Computed values

Q: What does DFT-PBEsol give for MgScPt2Ga2 (P-3m1)?
A: The elastic constant C33 is 135.2 GPa, the elastic constant C44 is 34.70 GPa, the Drude plasma energy (mean over directions) is 6.143 eV, the Drude plasma energy (in the basal plane) is 6.169 eV, the Drude plasma energy (along c) is 6.091 eV and the resistivity times mean free path, ρλ (mean over directions) is 10.09 10⁻¹⁶ Ω m².

Q: What does DFT-PBEsol give for CLiMn$_3$ (Pm$\bar{3}$m)?
A: The density is 5.584 g/cm³, the mean distance to the nearest neighbour is 2.055 Å, the lattice constant a is 3.795 Å and the mean distance from the Mn site to its 2 nearest neighbours is 1.897 Å.

Task: estimate the DFT-r2SCAN result for Al$_2$H$_3$O$_9$P$_3$ (P6$_3$/m).
Answer: electrons per atom (filled shells, O 2p) 5.1 and band centre from the valence band top (filled shells, O 2p) -2.59 eV

Q: What does r2SCAN+U give for B$_2$Ni$_3$O$_8$Pt (C2/m)?
A: The elastic constant (C44) is 57.4 GPa, the elastic constant (C55) is 97.8 GPa, the elastic constant (C66) is 45.0 GPa, the elastic constant (C15) is -12.5 GPa, the elastic constant (C25) is -12.3 GPa and the elastic constant (C35) is 9.8 GPa.

Task: estimate the DFT-r2SCAN result for the Te–Zr antisite pair in MnP-type TeZr (charge: 0).
Answer: energy to exchange two nearby atoms 6.15 eV

Q: What does DFT-r2SCAN give for a-Hf$_{0.6}$B$_{0.4}$O$_{1.8}$/gallium nitride (remark: a learned potential made the glass)?
A: The insulator density is 6.432 g/cm³ and the insulator's optical permittivity is 3.334.

Task: estimate the HSE06+SOC result for n-type conduction in AsBaO$_6$V (P2$_1$/c) (remark: The electrons are so heavy that they may hop rather than move in bands, which the calculation assumes).
Answer: highest power factor over relaxation time (300 K) 4.7 ×10¹⁰ W/(m K² s), highest power factor over relaxation time (600 K) 3.4 ×10¹⁰ W/(m K² s) and highest power factor over relaxation time (900 K) 2.7 ×10¹⁰ W/(m K² s)

Q: What does r2SCAN+rVV10 give for amorphous Te$_{0.63}$Se$_{0.21}$Ge$_{0.16}$ (remark: a learned potential made the glass)?
A: The harmonic heat capacity (100 K) is 0.180 J/(g K), the harmonic heat capacity (150 K) is 0.203 J/(g K), the harmonic heat capacity (200 K) is 0.214 J/(g K), the harmonic heat capacity (250 K) is 0.219 J/(g K), the harmonic heat capacity (300 K) is 0.222 J/(g K) and the harmonic heat capacity (400 K) is 0.225 J/(g K).

Task: estimate the BEEF-vdW result for HfZr3N (Pm-3m).
Answer: lowest optical phonon at the zone centre (negative if imaginary) 136.8 cm⁻¹

Task: estimate the DFT-r2SCAN result for NV$_3$Zr$_3$ (Fd$\bar{3}$m).
Answer: formation energy -0.58 eV per atom

Q: What does DFT-r2SCAN give for Ag$_2$GaPdSc$_4$ (R$\bar{3}$m)?
A: The field gradient Vzz (Pd) is -0.73 ×10²¹ V/m², the field gradient's asymmetry (Pd) is 0.00, the quadrupole coupling size (Pd) is 11.7 MHz, the highest NQR line (Pd) is 3.51 MHz, the field gradient Vzz (Ag) is 0.09 ×10²¹ V/m² and the field gradient's asymmetry (Ag) is 0.00.

Task: estimate the DFT-HSE06 result for Ge$_2$O$_6$Si (Pbcn).
Answer: volume 8.6 Å³ per atom